First-principles data

Q: What does DFT-PBEsol give for ScHfZrZn₃ (space group No. 139)?
A: The cell volume (Z = 4) is 423.7 Å³ and the volume per atom is 17.65 Å³.

Q: What does HISS give for NbNi (space group No. 123)?
A: The unit cell volume is 27.61 Å³ and the number of atoms in the cell is 2.

Q: What does PBEsol+U give for anatase TiO₂?
A: The volume of the unit cell (12 atoms) is 140.0 Å³ and the volume per atom is 11.66 Å³.

Task: estimate the r2SCAN+rVV10 result for TaSe₂ (space group No. 42).
Answer: conventional cell volume (Z = 4) 271.4 Å³

Q: What does r2SCAN+rVV10 give for Cs₂Ag₂BaCl₆ (space group No. 12)?
A: The cell volume is 742.9 Å³, the number of formula units Z is 2 and the volume per atom is 33.77 Å³.

Task: estimate the DFT-PBEsol result for Hf2Zr7TiZn10 (space group I4mm).
Answer: unit cell volume 698.1 Å³, number of atoms in the cell 40 and volume per atom 17.45 Å³

Task: estimate the DFT-r2SCAN result for NaAg₂ (space group No. 227).
Answer: volume of the conventional unit cell (24 atoms) 497.0 Å³

Q: What does bond-order (force field) give for zincblende CdTe?
A: The volume of the conventional unit cell (Z = 4) is 272.7 Å³ and the volume per atom is 34.09 Å³.

Q: What does DFT-HSE06 give for Zn2Si15P2S (space group P-4m2)?
A: The conventional cell volume (20 atoms) is 398.8 Å³.

Task: estimate the DFT-r2SCAN result for Sr2FeN2 (space group I4/mmm).
Answer: cell volume (10 atoms) 188.0 Å³ and volume per atom 18.80 Å³

Q: What does r2SCANh give for Cd₄As₂I₃ (space group No. 205)?
A: The volume of the unit cell is 2259 Å³, the number of atoms in the cell is 72 and the volume per atom is 31.38 Å³.

Q: What does DFT-r2SCAN give for AuTa₁₁N₁₂ (space group No. 155)?
A: The unit cell volume (hexagonal axes) is 787.0 Å³ and the number of formula units Z is 3.

Q: What does DFT-r2SCAN give for La₄In₂O (space group No. 139)?
A: The cell volume V (Z = 2) is 424.0 Å³.

Task: estimate the DFT-PBEsol result for B₂AsBi (space group No. 115).
Answer: cell volume V (Z = 1) 66.73 Å³ and volume per atom 16.68 Å³

Task: estimate the DFT-r2SCAN result for Mo₃B₂ (space group No. 127).
Answer: volume of the conventional unit cell (Z = 2) 114.0 Å³ and volume per atom 11.40 Å³

Q: What does DFT-r2SCAN give for RbPt₄Ge₃ (space group No. 123)?
A: The unit cell volume (Z = 1) is 168.5 Å³ and the volume per atom is 21.06 Å³.